[r2SCAN+rVV10] HoTlSe2 (No. 166): S_vib at 50 K = 38.4 J/(mol K), S_vib at 100 K = 85.6 J/(mol K), S_vib at 200 K = 147.6 J/(mol K), S_vib at 298 K = 186.0 J/(mol K), S_vib at 600 K = 254.8 J/(mol K), S_vib at 1000 K = 305.6 J/(mol K)
[r2SCAN meta-GGA] SnIn2Ba8 (No. 71): E above hull = 71 meV/atom, E_coh per atom = 2.61 eV atom⁻¹, density of states at the Fermi level = 0.46 per eV per atom, bare Sommerfeld coefficient = 11.9 mJ/(mol K²), density ρ = 4.92 g cm⁻³, E_form (SOC) = -0.395 eV atom⁻¹
[r2SCAN, harmonic, at constant volume] orthorhombic FeCaO3: harmonic heat capacity C_V at 298 K (r2SCAN) = 100.5 J/(mol K)
[PBEsol+DMFT] Ni2PtCo2 (No. 139): γ = 88.50 mJ/(mol K²)
[r2SCAN, harmonic] V2Ni2Pt (Immm): upper-to-lower edge frequency ratio of the lowest phonon band gap (r2SCAN, 1 if no gap) = 1, zero-point energy (r2SCAN) = 34.9 meV/atom, harmonic vibrational entropy at 298 K from r2SCAN = 150.5 J/(mol K)
[r2SCAN meta-GGA] B19 TiAu (Pmma): C_V,m at 50 K = 18.6 J/(mol K), C_V,m at 100 K = 35.4 J/(mol K), C_V,m at 200 K = 45.4 J/(mol K), C_V,m at 298 K = 47.8 J/(mol K), C_V,m at 600 K = 49.4 J/(mol K), C_V,m at 1000 K = 49.6 J/(mol K)
[PBEsol+DMFT] Cu3Ba2O5 (No. 65): γ = 11.57 mJ/(mol K²)
[r2SCAN meta-GGA] AuPdSr6 (No. 148): E above hull = 4 meV/atom, E_coh per atom = 2.69 eV atom⁻¹, density of states at the Fermi level = 0.64 per eV per atom, bare Sommerfeld coefficient = 12.16 mJ/(mol K²), density ρ = 3.84 g cm⁻³, E_form (SOC) = -0.401 eV atom⁻¹
[r2SCAN meta-GGA] GaIn4Mg5 (No. 123): E above hull = 10 meV/atom, E_coh per atom = 2.23 eV atom⁻¹, density of states at the Fermi level = 0.36 per eV per atom, bare Sommerfeld coefficient = 8.5 mJ/(mol K²), density ρ = 4.94 g cm⁻³
[PBEsol, harmonic] TlNiSm (No. 189), element: Ni: ratio of upper to lower edge frequency of the lowest phonon band gap (PBEsol, 1 if no gap) = 1.11, PBEsol zero-point energy = 19.3 meV/atom, vibrational contribution to the entropy at T = 298 K from DFT-PBEsol = 133.2 J/(mol K), average Ni vibrational frequency (PBEsol) = 131 cm-1, PBEsol ⟨F⟩ of Ni = 62 N/m, one-dimensional root mean square displacement of nickel atoms at 0 K (PBEsol) = 0.0489 Å
[r2SCAN+rVV10] non-crystalline SiO2–CaO–ZrO2 (58 mol% SiO2, 33 mol% CaO, 9 mol% ZrO2) (remark: a learned potential made the glass): vibrational entropy S_vib at 300 K = 2.01 k_B per atom, zero-point energy (ZPE) = 88.5 meV/atom
[PBEsol+DMFT] TaNbC (No. 11): γ = 1.809 mJ/(mol K²)